Computed values

Task: estimate the DFT-r2SCAN result for CaZn₂(AsO₄)₂ (P1̄).
Answer: C45 -2.8 GPa, C46 -2.4 GPa and C56 -10.8 GPa

Q: What does DFT-r2SCAN give for Ba₇Nb(BO₃)₆ (R3̄)?
A: The C15 is 3.4 GPa.

Q: What does r2SCAN+U give for Fe₂ZrF₈ (C2/m)?
A: The C44 is 15.9 GPa, the C55 is 12.1 GPa, the C66 is 10.8 GPa, the C15 is -25.0 GPa, the C25 is -3.6 GPa and the C35 is -11.7 GPa.

Q: What does DFT-r2SCAN give for La4PdAu3 (Pmm2)?
A: The C11 is 89.0 GPa, the C12 is 56.9 GPa, the C13 is 53.8 GPa, the C22 is 96.9 GPa, the C23 is 64.9 GPa and the C33 is 96.4 GPa.